Calculated properties

* Cr2MgO8Sr (space group I-4m2, No. 119): PET-OMAD-S (machine-learned potential) cell volume 320.2 Å³, number of atoms in the cell 24
* AsNa6PS8 (space group Pm, No. 6): r²SCAN cell volume 419.5 Å³, number of formula units Z 1, volume per atom 26.22 Å³
* Cs2IrKO6 (space group Fm-3m, No. 225): LDA cell volume (40 atoms) 662.9 Å³
* Al4C4Hf (space group P-3m1, No. 164): r²SCAN cell volume 210.1 Å³, number of atoms in the cell 18
* CrRu2Pt3 (space group Amm2): GGA-PBEsol cell volume (Z = 2) 165.9 Å³, volume per atom 13.82 Å³
* high-pressure δ-O5V2: GGA-PBEsol cell volume (Z = 4) 283.5 Å³, volume per atom 10.13 Å³
* AuRbS (space group Pnma, No. 62): r2SCAN+rVV10 cell volume (Z = 4) 391.8 Å³, volume per atom 32.65 Å³
* SnGeSb4Te8 (space group R-3m): rVV10 cell volume (hexagonal axes) 1399 Å³, number of formula units Z 3
* BaHf2O6Sr (space group P4/mmm, No. 123): GGA-PBEsol cell volume 139.9 Å³, number of formula units Z 1, volume per atom 13.99 Å³
* Cu2S2SeSn (space group Cmc2_1, No. 36): PET-OMAD-S+D3(BJ) (machine-learned potential) cell volume (Z = 4) 475.5 Å³
* AgCdInSe4Si (space group I-4, No. 82): r²SCAN cell volume (16 atoms) 461.2 Å³
* GeInSbSe4 (space group R3m, No. 160): r2SCAN+rVV10 cell volume (hexagonal axes) 525.4 Å³, number of formula units Z 3
* cubic double perovskite Ba2O6ReZn: GGA-PBE cell volume 548.5 Å³, number of formula units Z 4
* Mg3O4Zn (space group R-3m, No. 166): MACE-MPA-0 (machine-learned potential) cell volume (hexagonal axes) 469.4 Å³, number of formula units Z 6, volume per atom 9.780 Å³
* Al2B2BaO7 (space group R32, No. 155): r²SCAN cell volume (hexagonal axes) 535.7 Å³, number of atoms in the cell 36, volume per atom 14.88 Å³
* Al4AsNSb2 (space group R3m, No. 160): LDA cell volume (hexagonal axes, Z = 3) 528.1 Å³
* GeIn2Y5 (space group I4/mcm, No. 140): r²SCAN cell volume 886.7 Å³, number of formula units Z 4
* ordered NaBr0.25Cl0.75 (space group Pm-3m, No. 221): r²SCAN cell volume 183.5 Å³, number of atoms in the cell 8, volume per atom 22.94 Å³
* KLiNb2O6 (space group R3, No. 146): MACE-MPA-0 (machine-learned potential) cell volume (hexagonal axes) 398.5 Å³, number of formula units Z 3, volume per atom 13.28 Å³
* CaPb (space group Pm-3m, No. 221): r²SCAN cell volume (2 atoms) 60.18 Å³, volume per atom 30.09 Å³
* ZrWTe8 (space group P422): SevenNet-l3i5 (machine-learned potential) cell volume (10 atoms) 310.4 Å³, volume per atom 31.04 Å³
* Mo5NbTi2 (space group I4/mmm, No. 139): PET-OMAD-S (machine-learned potential) cell volume (16 atoms) 248.1 Å³, volume per atom 15.50 Å³
* IrAgCu2 (space group I-4m2): r²SCAN cell volume 109.3 Å³, number of atoms in the cell 8
* Cl3CsTl (space group Fm-3m, No. 225): rev-vdW-DF2 cell volume (40 atoms) 1376 Å³, volume per atom 34.41 Å³